Calculated properties

## CuZn2GaSe4 (space group I-4)
r²SCAN results
first-step O2 uptake by mass: 1.1 %